Formula  Symmetry  Functional  Result
AuNaCl2  #12  r2SCAN+rVV10  volume of the unit cell 198.4 Å³; number of formula units Z 2
GaScY2N4  #166  PET-OMAD-S (machine-learned potential)  volume of the unit cell (hexagonal axes) 293.6 Å³; number of formula units Z 3
Ti3MnTe6  #148  r²SCAN  volume of the unit cell (hexagonal axes) 789.3 Å³; number of atoms in the cell 30
Au2PtAg3  #5  GGA-PBEsol  volume of the unit cell (Z = 2) 196.8 Å³; volume per atom 16.40 Å³
Ga3PSb2  #44  r²SCAN  volume of the unit cell (12 atoms) 308.1 Å³
Mg4BaSi3  #123  r²SCAN  volume of the unit cell (Z = 1) 182.6 Å³
Ga3InCd2O8  #166  PET-OMAD-S (machine-learned potential)  volume of the unit cell (hexagonal axes, 42 atoms) 505.5 Å³; volume per atom 12.04 Å³
K2CuGa3Se6  C2/c  revPBE  volume of the unit cell (Z = 8) 2744 Å³